DFT results

compound, theory, interface energy [J/m²]
"film of Hf₃Si₂ on silicon(111), with segregated B", r2SCAN, 0.90
LaSn3 on AlGaAs2(110), r2SCAN, 0.28
film of cadmium on InGaAs₂(001), r2SCAN, 0.562
film of Y₅Si₃ on indium arsenide (110), r2SCAN, -1.12
film of Nb₃Ga₂ on zinc oxide (0001̄), r2SCAN, -0.06
"film of Rh₂Si on silicon(111), with segregated P", r2SCAN, 0.04
LaGe on diamond(001), r2SCAN, 2.95
film of vanadium diboride on germanium(111), r2SCAN, 1.50
film of strontium monogermanide on 4H-SiC(0001̄), r2SCAN, 1.74